compound & symmetry & functional & result \\
\hline
MgTe & F-43m & PBEsol, with HSE06's band energies & acoustic phonon contribution to electron resistivity (to the nearest 5%) 15 %; electron momentum scattering time 31 fs; mobility of electrons along the most favourable axis, calculated with full matrix elements 150 cm²/(V s); thermopower magnitude at an electron density of 10¹⁸ cm⁻³ from the same model 420 uV/K; m*$_{DOS}$ (electrons, HSE06 bands) 0.82 mₑ; ρ$_{acoustic}$/ρ$_{total}$ for holes, to the nearest 5% 20 % \\
Ca$_2$GeSe$_2$S$_2$ & Ama2 & PBEsol, with HSE06's band energies & acoustic phonon contribution to electron resistivity (to the nearest 5%) 5 %; electron momentum scattering time 14 fs; mobility of electrons along the most favourable axis, calculated with full matrix elements 54 cm²/(V s); thermopower magnitude at an electron density of 10¹⁸ cm⁻³ from the same model 370 uV/K; m*$_{DOS}$ (electrons, HSE06 bands) 0.48 mₑ; ρ$_{acoustic}$/ρ$_{total}$ for holes, to the nearest 5% 5 % \\
Zn$_4$O$_3$S & I$\bar{4}$2m & PBEsol, with HSE06's band energies & acoustic phonon contribution to electron resistivity (to the nearest 5%) 10 %; electron momentum scattering time 59 fs; mobility of electrons along the most favourable axis, calculated with full matrix elements 490 cm²/(V s); thermopower magnitude at an electron density of 10¹⁸ cm⁻³ from the same model 260 uV/K; m*$_{DOS}$ (electrons, HSE06 bands) 0.22 mₑ; in-plane (basal) mobility of electrons in a uniaxial crystal 430 cm²/(V s) \\